Calculated properties

GaLiS2 (I-42d) by r²SCAN => unit cell volume (Z = 4) 323.4 Å³
MnRh (Pmma) by GGA-PBEsol => volume of the unit cell (Z = 2) 49.64 Å³
SnP2S6 (R3) by r2SCAN+rVV10 => unit-cell volume (hexagonal axes, Z = 3) 610.7 Å³
zinc-blende InP by r²SCAN => cell volume V 206.1 Å³, number of formula units Z 4
IO2F (Cc) by r2SCAN+D3(BJ) (remark: doubtful: it relaxed to a cell whose proportions differ from the given one's by over 8%) => cell volume (Z = 4) 249.5 Å³
HgS (P63mc) by r²SCAN => conventional cell volume (Z = 8) 418.9 Å³
GaB3P4 (P-43m) by r²SCAN => unit cell volume (8 atoms) 110.4 Å³
InZnLaCa (F-43m) by PET-OMAD-S (machine-learned potential) => cell volume 426.1 Å³, number of formula units Z 4
PbLa2S4 (I-42d) by GGA-PBE => unit cell volume (28 atoms) 684.5 Å³, volume per atom 24.45 Å³
BiTeBr (P63mc) by r2SCAN+D3(BJ) => unit cell volume 211.4 Å³, number of atoms in the cell 6
MgCu2SiS3Te (Cm) by PET-OMat-S (machine-learned potential) => volume of the conventional unit cell 334.6 Å³, number of formula units Z 2
Ga2Ti3Hf (Pmc21) by r²SCAN => cell volume V 208.7 Å³, number of formula units Z 2, volume per atom 17.39 Å³
Au3InSn4 (P-3m1) by PET-MAD-S 1.6 (machine-learned potential) => unit cell volume (16 atoms) 393.1 Å³
SrOsF6 (R-3m) by r2SCANh => conventional cell volume (hexagonal axes, Z = 3) 320.2 Å³
L12 Ni3Ge by GGA-PBEsol => unit cell volume 43.83 Å³, number of atoms in the cell 4
Al4AsSe3 (I4/mmm) by HISS => volume of the conventional unit cell 306.0 Å³, number of formula units Z 2